Simulation summary

| Crystal | Symmetry | Case | Theory | Remark | Result |
|---|---|---|---|---|---|
| diamond (carbon) | - | As(C) center | HSE06 | - | transition level above valence band (+1/0) 5.09 eV; transition level below conduction band (+1/0) 0.21 eV |
| monoclinic Ba₅SrO₆ | C2/m | Vac(Sr) center | r²SCAN with HSE06 band edges | further charges may be stable | transition level above valence band (-1/-2) 0.47 eV; transition level below conduction band (-1/-2) 3.01 eV |
| orthorhombic CuBSe₂ | Pna2₁ | Mg(Cu) center | r²SCAN with HSE06 band edges | - | transition level above valence band (+1/-1) 2.01 eV; transition level below conduction band (+1/-1) 0.59 eV |
| tetragonal BiAl₂Se₄ | P4/nnc | P(Se) center | HSE06 | - | transition level above valence band (+1/0) 0.66 eV; transition level below conduction band (+1/0) 2.36 eV; transition level above valence band (0/-1) 0.75 eV; transition level below conduction band (0/-1) 2.27 eV |
| AgCuCdSiSe4 | I-4 | Se vacancy | r²SCAN with HSE06 band edges | - | transition level above valence band (+2/0) 0.26 eV; transition level below conduction band (+2/0) 1.11 eV; transition level above valence band (0/-1) 1.28 eV; transition level below conduction band (0/-1) 0.09 eV |
| 2H-tungsten(IV) selenide | P6₃/mmc | Vac(W) center | r2SCAN | - | transition level above valence band (0/-1) 0.32 eV; transition level above valence band (-1/-2) 0.73 eV; transition level above valence band (-2/-3) 1.19 eV |
| gamma-Ge3N4 | Fd-3m | Ge vacancy, site 16d at 0.5 0.5 0.5 | r²SCAN with HSE06 band edges | - | transition level above valence band (+1/0) 1.43 eV; transition level below conduction band (+1/0) 2.01 eV |
| orthorhombic Si₂(CN₂)N₂ | Aea2 | Zr(C) center | HSE06 | - | transition level above valence band (+2/+1) 0.54 eV; transition level below conduction band (+2/+1) 5.26 eV; transition level above valence band (+1/0) 1.80 eV; transition level below conduction band (+1/0) 3.99 eV |
| K5Y2Si4O13F | P21/m | O on F's site | HSE06 | further charges may be stable | transition level above valence band (0/-1) 1.72 eV; transition level below conduction band (0/-1) 4.45 eV |
| tetragonal iron trigallide | P4₂/mnm | Vac(Fe) center | r²SCAN with HSE06 band edges | further charges may be stable | transition level above valence band (-1/-2) 0.81 eV; transition level below conduction band (-1/-2) 0.16 eV |
| monoclinic RuSbS | P2₁/c | Se(S) center | HSE06 | further charges may be stable | transition level above valence band (0/-2) 1.50 eV; transition level below conduction band (0/-2) 0.05 eV |
| monoclinic ordered SnTe₀.₅S₁.₅ | C2/m | S(Sn) center, site 4i at 0.25 0 0.5 | HSE06 | further charges may be stable | transition level above valence band (+2/0) 0.29 eV; transition level below conduction band (+2/0) 0.76 eV |
| cubic Li₂Mg₂P₃O₉N | P2₁3 | C(O) center, site 12b at -0.01 0.63 0.1 | r²SCAN with HSE06 band edges | - | transition level above valence band (-1/-2) 5.27 eV; transition level below conduction band (-1/-2) 2.19 eV |
| o-silicon monophosphide | - | Vac(Si) center, site 4a at 0 0.2 0.44 | r²SCAN+rVV10 with HSE06 band edges | further charges may be stable | transition level above valence band (0/-1) 1.29 eV; transition level below conduction band (0/-1) 0.58 eV; transition level above valence band (-1/-2) 1.36 eV; transition level below conduction band (-1/-2) 0.51 eV |
| MgMoTeO6 | P21212 | Al on Mg's site | DD-RSH-CAM | further charges may be stable | transition level above valence band (+1/0) 4.15 eV; transition level below conduction band (+1/0) 1.09 eV |
| ZnAl10O16 | R3m | Al on Zn's site | DD-RSH-CAM | further charges may be stable | transition level above valence band (+1/-1) 8.01 eV; transition level below conduction band (+1/-1) 0.50 eV |